Compound	Symmetry	experiment	Method	Remark	Formation energy per atom [eV per atom]
thorium lead iodide (ThPbI₆)	P3̄1c, trigonal	-	MS1	doubtful: it includes the strain energy of another functional's geometry	-1.09
aluminum hafnium nitride (Al₂HfN₂)	R3̄m, rhombohedral	-	r2SCAN+D3(BJ)	-	-1.11
Mg₈Pt₄Pd₂LiZn	P2/m, monoclinic	-	DFT (LDA)	doubtful: it includes the strain energy of another functional's geometry	-0.70
lithium rhodium hydride (Li₂RhH₃)	Cmmm, orthorhombic	-	DFT-r2SCAN	-	-0.37
strontium cadmium germanide (SrCd₂Ge₂)	I4/mmm, tetragonal	-	DFT-r2SCAN	-	-0.36
barium calcium lead telluride (Ba₂CaPbTe₄)	P2/m, monoclinic	-	SevenNet-l3i5 (machine-learned potential)	-	-1.43
palladium hydride (Pd₃H₂)	Immm, orthorhombic	-	DFT-r2SCAN	-	-0.06
MgNiCuZn intermetallic	F4̄3m, cubic	-	DFT-r2SCAN	-	-0.12
chalcopyrite zinc silicon phosphide	I4̄2d, tetragonal	formation enthalpy -123.9 kJ/mol	r2SCAN+rVV10	-	-0.39
Pb₂Zn₂STe₂Se	Pm, monoclinic	-	PET-OMAD-S (machine-learned potential)	-	-0.38
LuMn₄CuBe₉As₁₀	Cm, monoclinic	-	DFT-r2SCAN	-	-0.35
scandium nickel carbide (ScNiC₂)	Amm2, orthorhombic	-	DFT-PBEsol	-	-0.37